DFT results

Crystal	Symmetry	System	Theory	Remark	Result
zinc blende GaP	F-43m	point defect Ga_i	r²SCAN with HSE06 band edges	-	(2+/+) level relative to the valence band maximum 0.55 eV; (2+/+) level's depth below the conduction band minimum 1.72 eV; (+/0) level relative to the valence band maximum 2.23 eV; (+/0) level's depth below the conduction band minimum 0.03 eV
LaB3O6	C2/c	C on O's site, site 8f at 0.1 0.31 0.99	hybrid DFT (HSE06)	-	(4+/2+) level relative to the valence band maximum 1.58 eV; (4+/2+) level's depth below the conduction band minimum 5.81 eV; (2+/+) level relative to the valence band maximum 2.94 eV; (2+/+) level's depth below the conduction band minimum 4.45 eV; (-/2-) level relative to the valence band maximum 4.03 eV; (-/2-) level's depth below the conduction band minimum 3.36 eV
monoclinic InGaZnO4	P2/m	(Sn_In–W_In) defect complex, ordered alloy structure	hybrid DFT (HSE06)	Sn_In–W_In(+4) may not be converged	(4+/3+) level relative to the valence band maximum 1.84 eV; (4+/3+) level's depth below the conduction band minimum 1.14 eV
scheelite ZrGeO4	-	point defect F_O	r²SCAN with HSE06 band edges	-	(+/-) level relative to the valence band maximum 4.66 eV; (+/-) level's depth below the conduction band minimum 1.11 eV
M-Nb2O5	-	point defect Va_O, at fractional coordinates (0.07, 0.21, 0), position 16l	hybrid DFT (HSE06)	further charges may be stable; By its imaginary polar vibration the perfect crystal would distort at 0 K, and these numbers are for the undistorted form	(2+/+) level relative to the valence band maximum 2.85 eV; (2+/+) level's depth below the conduction band minimum 0.00 eV; (+/0) level relative to the valence band maximum 2.85 eV; (+/0) level's depth below the conduction band minimum 0.00 eV
half-Heusler ScPtSb	F-43m	point defect Se_Sb	r²SCAN with HSE06 band edges	further charges may be stable	(+/0) level relative to the valence band maximum 0.90 eV; (+/0) level's depth below the conduction band minimum 0.04 eV
monoclinic GaPoBr	P2_1/c	point defect Sn_Ga	DD-RSH-CAM	-	(+/0) level relative to the valence band maximum 1.54 eV; (+/0) level's depth below the conduction band minimum 1.10 eV; (0/-) level relative to the valence band maximum 1.77 eV; (0/-) level's depth below the conduction band minimum 0.87 eV
triclinic Y2MoO3(SeO3)3	P-1	point defect Mo_i	r²SCAN with HSE06 band edges	-	(6+/3+) level relative to the valence band maximum 0.76 eV; (6+/3+) level's depth below the conduction band minimum 3.42 eV; (3+/2+) level relative to the valence band maximum 1.91 eV; (3+/2+) level's depth below the conduction band minimum 2.27 eV; (2+/+) level relative to the valence band maximum 2.32 eV; (2+/+) level's depth below the conduction band minimum 1.86 eV